Computed values

Bi2Te5O13 (space group P-1) by r2SCAN+rVV10 -> static dielectric constant 19.9
KNaHgTe2 (space group I-4m2) by r²SCAN -> calculated band gap 0.60 eV
Na3LiO2 (space group Pn-3m) by r²SCAN (remark: doubtful: it includes the strain energy of another functional's geometry) -> energy of mixing from Li2O and Na2O in the Fm-3m structure 92.48 meV/atom
RbO3F (space group R3m) by r²SCAN (remark: without LO-TO splitting) -> highest zone-center phonon 1028 cm-1
LiGa2 (space group Fm-3m) by r²SCAN (remark: without LO-TO splitting) -> highest zone-center phonon 426 cm-1
Cu2GeS3 (space group C2221), no spin by HSE -> formation energy -0.43 eV/atom [observed: Cu2GeS3 (Cc): formation enthalpy = -226 kJ/mol (298 K, EMF)]
LiNi2P2 (space group I4/mmm) by GGA-PBEsol -> resistivity at 300 K of a square wire 8 nm wide 32.2 μΩ cm
Ga2AlBAs4 (space group Cm) by DFT-LDA -> hole mass (harmonic mean over directions) 0.149 m_e